First-principles data

Ba₃In₄Ge₄ (Immm)
functional: DFT (r2SCAN)
electron occupation of the 4s subshell per germanium atom: 1.6
normalized first moment of the occupied Ge 4s projected density of states about EF: -8.05 eV
electron occupation of the 4p subshell per germanium atom: 3.2
normalized first moment of the occupied Ge 4p projected density of states about EF: -2.44 eV

TlSrMoF₆ (P-31c)
functional: r2SCAN+U
electron occupation of the 2p subshell per fluorine atom: 5.7
centroid of the occupied F 2p PDOS (E_VBM = 0): -4.24 eV